CoSi2Bi [P-1, no. 2] | r²SCAN+rVV10 | magnetic moment: 0.00 μB per formula unit
L10 PdMn [P4/mmm, no. 123] | r²SCAN+rVV10 (remark: not the ground state) | M_tot: 4.58 μB per formula unit
Li2Sr2MnN4 [C2/c, no. 15] | r2SCAN meta-GGA | total magnetic moment per formula unit: 1.00 μB
Mn2GeAl [P4/mmm] | DFT (PBEsol) (remark: other calculations of this phase find no net moment) | total spin moment per formula unit: 2.54 μB
full-Heusler Co2FeGe | RPBE | magnetic moment: 5.79 μB/formula unit
lead orthosilicate (Pb2SiO4) [P-421m, no. 113] | DFT (PBE) | magnetic moment: 0.00 μB/formula unit
Mn2Fe2Co2SnSi [P-4m2, no. 115] | HSE06 hybrid DFT (remark: another spin order may be lower) | magnetic moment: 17.68 μB/formula unit
YMoN3 [Cc, no. 9] | r²SCANh | M_tot per f.u.: 0.00 μ_B
Y3FeAl5 [P-62m] | PBEsol+SOC (remark: not the ground state) | total spin moment: 1.26 μB/formula unit
K2Ba4Zn5Sn29 [R3, no. 146] | r²SCAN+rVV10 | net moment per formula unit: 0.00 μB
K4Pu3ZrSe8 [R-3m, no. 166] | r²SCAN+rVV10 | magnetic moment: 16.0 μB per formula unit
Ca2V5O14 [P1] | r²SCAN+U (remark: the magnetic order is undecided) | magnetic moment: 1.00 μB/formula unit
Ca3Al3N5 [P-1, no. 2] | r²SCAN+rVV10 | total spin moment: 0.00 μB/formula unit
MnReIr10 [C2/m, no. 12] | optPBE-vdW (remark: another spin order may be lower) | total magnetic moment: 2.12 μB/formula unit
Cr2Cu2SbS6 [C2/m] | r²SCAN+rVV10 (remark: another spin order may be lower) | magnetic moment: 5.00 μB per formula unit
Fe2AgS4 [Fd-3m, no. 227] | r2SCAN meta-GGA (remark: not the ground state) | net moment: 2.99 μB/formula unit